crystal	space group	theory	cell volume (Z = 2) [Å³]
CaCs<sub>2</sub>S<sub>4</sub>Zn<sub>2</sub>	C2/m, No. 12	WC	461.4